DFT results

Calculations on Y8Ni4AlGa3 (I4/mmm) with r²SCAN yield a unit-cell volume (32 atoms) of 674.3 Å³ and a volume per atom of 21.07 Å³. Calculations on orthorhombic cadmium metastannate with HSE yield a unit-cell volume (20 atoms) of 241.4 Å³ and a volume per atom of 12.07 Å³. With r²SCAN, we obtain for HfScN2 (P4/mmm) a unit-cell volume (Z = 1) of 45.66 Å³. With r²SCAN, we obtain for Sn2P (Cmcm) a unit-cell volume of 290.6 Å³ and a number of formula units Z of 4.